First-principles data

berlinite (aluminium orthophosphate) by DFT-r2SCAN -> volume of the unit cell 232.8 Å³, number of formula units Z 3
calcium gallium phosphide (CaGa2P2) in P63/mmc by PBE+D3 -> unit cell volume 212.1 Å³, number of atoms in the cell 10
PdPS (palladium phosphide sulfide) in P213 by PET-OMat-S (machine-learned potential) -> cell volume (Z = 4) 202.5 Å³
radium magnesium molybdenum oxide (Ra2MgMoO6) in Fm-3m by DFT-r2SCAN -> unit-cell volume (Z = 4) 556.4 Å³, volume per atom 13.91 Å³